DFT results

According to anisotropic Eliashberg theory in r2SCAN, Pd2AgAu (space group I4/mmm) has a superconducting transition temperature from anisotropic Eliashberg theory with the r2SCAN functional of 0.0 K. According to anisotropic Eliashberg theory in r2SCAN, Th2Tc3Ga (space group Cmcm) has a superconducting transition temperature from anisotropic Eliashberg theory with the r2SCAN functional of 6.5 K. At the anisotropic Eliashberg theory in r2SCAN level, LiAu8 (space group I4/mmm) shows a superconducting transition temperature from anisotropic Eliashberg theory with the r2SCAN functional of 0.0 K. According to anisotropic Eliashberg theory in r2SCAN, HfNbSi (space group Pnma) has a superconducting transition temperature from anisotropic Eliashberg theory with the r2SCAN functional of 0.0 K.